| crystal | symmetry | theory | remark | result |
|---|---|---|---|---|
| AuHg2BSe4 | I-4, No. 82 | SOGGA11-X | - | volume of the unit cell (Z = 2) 391.5 Å³; volume per atom 24.47 Å³ |
| Mg3Ir2Cu | Cmmm | DFT-PBEsol | - | volume of the unit cell 176.0 Å³; number of formula units Z 2 |
| Nb8AlCo3Mo4 | Pm-3m, No. 221 | DFT-r2SCAN | - | volume of the unit cell (16 atoms) 255.5 Å³ |
| Heusler Ni2MnSb | Fm-3m, No. 225 | r²SCAN+rVV10 | - | volume of the unit cell (Z = 4) 216.5 Å³ |
| MnBi2O6 | P-31m, No. 162 | PET-OMat-S (machine-learned potential) | not the ground state | volume of the unit cell 125.9 Å³; number of atoms in the cell 9; volume per atom 13.99 Å³ |
| CaAu2Ga3 | P6/mmm, No. 191 | r²SCAN+SOC | - | volume of the unit cell (Z = 1) 113.9 Å³ |
| Pd2NiSi6 | Immm, No. 71 | DFT-PBE | - | volume of the unit cell 276.5 Å³; number of atoms in the cell 18; volume per atom 15.36 Å³ |
| CaPd2Ga5 | Immm, No. 71 | DFT-r2SCAN | - | volume of the unit cell (Z = 2) 288.3 Å³ |